{"formula": "LaFeSi", "sg": "P4/nmm", "xc": "r²SCAN", "directionally averaged linear thermal expansion coefficient α_L at 1000 K [ppm/K]": 11.8, "directionally averaged linear thermal expansion coefficient α_L at 1300 K [ppm/K]": 12.0}
{"formula": "A15 V3Ir", "sg": "Pm-3n", "xc": "r²SCAN", "directionally averaged linear thermal expansion coefficient α_L at 100 K [ppm/K]": 3.1, "directionally averaged linear thermal expansion coefficient α_L at 200 K [ppm/K]": 5.4, "directionally averaged linear thermal expansion coefficient α_L at room temperature [ppm/K]": 6.1, "directionally averaged linear thermal expansion coefficient α_L at 400 K [ppm/K]": 6.4, "directionally averaged linear thermal expansion coefficient α_L at 500 K [ppm/K]": 6.5, "directionally averaged linear thermal expansion coefficient α_L at 700 K [ppm/K]": 6.6}
{"formula": "Cu4SiP8", "sg": "I4_1/a", "xc": "r²SCAN", "directionally averaged linear thermal expansion coefficient α_L at 100 K [ppm/K]": 7.5, "directionally averaged linear thermal expansion coefficient α_L at 200 K [ppm/K]": 10.7, "directionally averaged linear thermal expansion coefficient α_L at room temperature [ppm/K]": 12.0, "directionally averaged linear thermal expansion coefficient α_L at 400 K [ppm/K]": 12.6, "directionally averaged linear thermal expansion coefficient α_L at 500 K [ppm/K]": 12.9, "directionally averaged linear thermal expansion coefficient α_L at 700 K [ppm/K]": 13.1}
{"formula": "Zn3BeTe4", "sg": "P-43m", "xc": "r2SCAN+rVV10", "directionally averaged linear thermal expansion coefficient α_L at 1000 K [ppm/K]": 9.4, "directionally averaged linear thermal expansion coefficient α_L at 1300 K [ppm/K]": 9.5}
{"formula": "Ti4O5", "sg": "I4/m", "xc": "r2SCAN+U", "directionally averaged linear thermal expansion coefficient α_L at 100 K [ppm/K]": 1.6, "directionally averaged linear thermal expansion coefficient α_L at 200 K [ppm/K]": 5.0, "directionally averaged linear thermal expansion coefficient α_L at room temperature [ppm/K]": 7.0, "directionally averaged linear thermal expansion coefficient α_L at 400 K [ppm/K]": 8.0, "directionally averaged linear thermal expansion coefficient α_L at 500 K [ppm/K]": 8.5, "directionally averaged linear thermal expansion coefficient α_L at 700 K [ppm/K]": 9.0}
{"formula": "MoP", "sg": "P-6m2", "xc": "r²SCAN", "directionally averaged linear thermal expansion coefficient α_L at 1000 K [ppm/K]": 6.7, "directionally averaged linear thermal expansion coefficient α_L at 1300 K [ppm/K]": 6.8}
{"formula": "L12 Fe3Ga", "sg": "Pm-3m", "xc": "r²SCAN", "directionally averaged linear thermal expansion coefficient α_L at 1000 K [ppm/K]": 14.4, "directionally averaged linear thermal expansion coefficient α_L at 1300 K [ppm/K]": 14.8}